| Formula | Symmetry | Theory | Result |
|---|---|---|---|
| Mg3Te2Se2 | P2_1/c | HSEsol | unit-cell volume 384.4 Å³; number of formula units Z 2 |
| DyCuGe | P63mc | BEEF-vdW | cell volume (Z = 2) 115.2 Å³ |